Calculated properties

formula; symmetry; theory; conduction-band Fröhlich electron–phonon coupling constant; e⁻ polaron binding energy [meV]; polaron-renormalized electron effective mass [m₀]; valence-band Fröhlich constant; mean LO phonon frequency ωLO [meV]
B1 Ba3 O12 P3; Ibca; r2SCAN; 3.89; 166; 1.3; 20.0; 40